First-principles data

| Crystal | Space group | Functional | Result |
|---|---|---|---|
| HfSc2Zr4 | R3m | r2SCAN | Sc 3d orbital occupancy per atom 1.8; centroid of the occupied Sc 3d PDOS (E_F = 0) -0.95 eV; Hf 5d orbital occupancy per atom 3.0; centroid of the occupied Hf 5d PDOS (E_F = 0) -1.62 eV; Zr 4d orbital occupancy per atom 3.1; centroid of the occupied Zr 4d PDOS (E_F = 0) -1.33 eV |
| P2Pd2Y | I4/mmm | r2SCAN | Y 4d orbital occupancy per atom 2.1; centroid of the occupied Y 4d PDOS (E_F = 0) -3.43 eV; Pd 4d orbital occupancy per atom 9.3; centroid of the occupied Pd 4d PDOS (E_F = 0) -3.96 eV; P 3p orbital occupancy per atom 3.6; centroid of the occupied P 3p PDOS (E_F = 0) -5.17 eV |
| AgCuZnZr | F-43m | r2SCAN | Zn 3d orbital occupancy per atom 10; centroid of the occupied Zn 3d PDOS (E_F = 0) -7.20 eV |
| Ra3Sc2UO9 | P-3m1 | r2SCAN | Sc 3d orbital occupancy per atom 1.2; mean energy of the filled scandium 3d states measured from the valence band edge -2.05 eV; U 6d orbital occupancy per atom 1.9; mean energy of the filled uranium 6d states measured from the valence band edge -3.31 eV; U 5f orbital occupancy per atom 2.5; mean energy of the filled uranium 5f states measured from the valence band edge -2.08 eV |
| Cl3Cs4F | Cmmm | r2SCAN+rVV10 | Cs 5p orbital occupancy per atom 6.0; mean energy of the filled cesium 5p states measured from the valence band edge -6.00 eV; Cl 3p orbital occupancy per atom 5.8; mean energy of the filled chlorine 3p states measured from the valence band edge -0.47 eV; F 2p orbital occupancy per atom 5.9; mean energy of the filled fluorine 2p states measured from the valence band edge -0.72 eV |
| Hf2MgZr | P4/mmm | r2SCAN | Hf 5d orbital occupancy per atom 3.2; centroid of the occupied Hf 5d PDOS (E_F = 0) -1.43 eV; Zr 4d orbital occupancy per atom 3.1; centroid of the occupied Zr 4d PDOS (E_F = 0) -1.64 eV |
| Na2Sc2UTe6 | C2/m | r2SCAN+rVV10 | Sc 3d orbital occupancy per atom 1.6; mean energy of the filled scandium 3d states measured from the valence band edge -2.07 eV; U 6d orbital occupancy per atom 2.5; U 5f orbital occupancy per atom 2.9; mean energy of the filled uranium 5f states measured from the valence band edge -0.59 eV; Te 5s orbital occupancy per atom 1.7 |
| Ba2NiPt3Sb4 | P-4m2 | r2SCAN | Sb 5s orbital occupancy per atom 1.7; centroid of the occupied Sb 5s PDOS (E_F = 0) -9.76 eV; Sb 5p orbital occupancy per atom 3.7; centroid of the occupied Sb 5p PDOS (E_F = 0) -3.57 eV |